Computed values

r2SCAN run on NaMgAsO4 (Pnma) finished: volume of the unit cell = 325.4 Å³, number of atoms in the cell = 28
r2SCAN run on Mn2HfAl (Fm-3m) finished: unit-cell volume (16 atoms) = 248.5 Å³
PBEsol run on TiSnS4 (Imma) finished: volume of the unit cell (Z = 4) = 509.4 Å³, volume per atom = 21.22 Å³
BLYP run on TiAu3 (Pm-3m) (remark: doubtful) finished: unit cell volume (Z = 1) = 75.93 Å³
PET-OMat-S (machine-learned potential) run on Nb4Mo3Ir2 (P-3m1) finished: unit cell volume = 149.2 Å³, number of formula units Z = 1
PBEsol run on Hf4AgB6Bi (P3m1) finished: volume of the conventional unit cell (Z = 1) = 154.0 Å³, volume per atom = 12.83 Å³
EAM (force field) run on Ti6PdPt (Pm-3) finished: unit cell volume = 138.9 Å³, number of atoms in the cell = 8, volume per atom = 17.36 Å³
EAM (force field) run on TiCoPtAl (Pmma) finished: cell volume V = 117.4 Å³, number of atoms in the cell = 8
PBEsol run on K2AgP (Cmcm) finished: unit cell volume = 438.2 Å³, number of atoms in the cell = 16
LDA run on InBPAs (P3m1) finished: cell volume V (4 atoms) = 74.85 Å³
PBEsol run on LaYV2O8 (I-4m2) finished: volume of the conventional unit cell (24 atoms) = 336.8 Å³, volume per atom = 14.03 Å³
PBEsol run on BaAl2Sn2 (I4/mmm) finished: volume of the unit cell (10 atoms) = 268.6 Å³
PBEsol run on SrAsP2 (P-1) finished: unit-cell volume (8 atoms) = 182.5 Å³
HSE06 run on Ta2NbGe6 (C222) finished: cell volume V = 287.2 Å³, number of atoms in the cell = 18
PBEsol+D3(BJ)+U run on HgZn5S4Se2 (P3m1) finished: cell volume V (Z = 1) = 238.6 Å³
r2SCAN+rVV10 run on BiMg2Se3F (P21/m) finished: volume of the unit cell (14 atoms) = 349.3 Å³, volume per atom = 24.95 Å³
r2SCAN run on Rb4CaCdSn2 (C2/m) finished: unit cell volume (16 atoms) = 732.1 Å³
AM05 run on AlBN2 (P3m1) finished: cell volume V = 32.99 Å³, number of formula units Z = 1
r2SCAN run on FeRhAs (Pnma) finished: cell volume (12 atoms) = 171.7 Å³, volume per atom = 14.31 Å³
r2SCAN+rVV10 run on CaTiSiO5 (C2/c) finished: conventional cell volume = 364.5 Å³, number of formula units Z = 4, volume per atom = 11.39 Å³
r2SCAN run on CeMg5As4 (P-3m1) finished: volume of the unit cell (20 atoms) = 448.6 Å³
BEEF-vdW run on InAl3N2Sb2 (Cm) finished: unit cell volume = 340.9 Å³, number of formula units Z = 2
PBEsol run on wurtzite InP (P63mc) finished: cell volume V = 101.5 Å³, number of atoms in the cell = 4
LDA run on YAg4In (F-43m) finished: unit-cell volume = 449.8 Å³, number of formula units Z = 4
MACE-MPA-0 (machine-learned potential) run on In3GaAl2As6 (P-4m2) finished: cell volume V (Z = 1) = 317.7 Å³
r2SCAN run on LiNiRh2 (Imm2) finished: volume of the unit cell = 100.1 Å³, number of formula units Z = 2
RPBE run on diamond-cubic germanium (Fd-3m) finished: unit cell volume = 198.6 Å³, number of atoms in the cell = 8
PBE+D4 run on MgI2 (magnesium diiodide) (R-3m) finished: volume of the unit cell (hexagonal axes, 9 atoms) = 303.9 Å³
PBEsol run on WPd3 (P4/mmm) finished: cell volume V (Z = 1) = 58.87 Å³, volume per atom = 14.72 Å³
SOGGA run on hexagonal tungsten mononitride (P-6m2) finished: cell volume V = 20.05 Å³, number of formula units Z = 1
PBEsol run on alpha-nickel monosulfide finished: unit cell volume = 50.97 Å³, number of formula units Z = 2
SCAN run on SnHfO4 (Cc) finished: volume of the conventional unit cell (24 atoms) = 694.0 Å³, volume per atom = 28.92 Å³